crystal, space group, case, functional, result
Ba3YAl2O8, P2/c, -, r2SCAN shifted to the HSE06 gap, refractive index at long wavelengths 1.89; electronic permittivity 3.59; refractive index at 589 nm 2.03; birefringence at long wavelengths 0.243; birefringence at 589 nm 0.502; onset of direct absorption at 1 per μm 2.48 eV
rubidium neodymium tetraphosphate (RbNdP4O12), C2/c, -, r²SCAN, rms displacement along one axis at 0 K (Rb) 0.058 Å; rms displacement along one axis at 0 K (Nd) 0.033 Å; rms displacement along one axis at 0 K (P) 0.042 Å; rms displacement along one axis at 0 K (O) 0.061 Å
CsNaPbF6, P312, "In-on-Pb substitution (In(Pb)), x_In = 25%", GGA-PBEsol, net spin moment of the cell 1 μB; largest spin moment on one atom 0.148 μB
TlPbI3, I4/mcm, -, GGA-PBEsol, lowest optical phonon at the zone centre (negative if imaginary) -34.59 cm⁻¹; mean electronic relative permittivity 6.773; long-wavelength refractive index (mean over directions) 2.603